First-principles data

[r2SCAN+rVV10] LiGa(BO₃)(OH)·H₂O [Cc]: nearest-neighbour H–O distance = 0.98 Å, nearest-neighbour B–O distance = 1.37 Å, nearest-neighbour Ga–O distance = 1.83 Å, nearest-neighbour Li–O distance = 1.89 Å
[r2SCAN+rVV10] Np₂O₂Cl₅ [Cmmm]: nearest-neighbour Np–O distance = 2.03 Å, nearest-neighbour Np–Cl distance = 2.72 Å